[r2SCAN+rVV10] ordered Sn1.5Ge1.5Cl8 in P1, #1: maximum first-shell Ge–neighbour separation r_max = 2.490 angstrom
[PBE0] hexagonal La2O3 in P-3m1, #164, Hf_La-Va_O pair: (3+/2+) defect level above the top of the valence band = 4.45 eV, (2+/+) defect level above the top of the valence band = 4.57 eV